compound & space group & functional & remark & result \\
\hline
monoclinic Pt2Rh2NiCo4 & C2/m & r2SCAN+SOC & - & orbital moment μL of Ni for b-axis magnetisation 0.038 Bohr magnetons \\
MgGeAs2(001) (I-42d)/CdS(100) (F-43m) heterojunction & - & hybrid DFT (HSE06) & not checked against measurements & hole barrier from the film into the substrate 1.02 eV; electron barrier from the substrate into the film 0.44 eV \\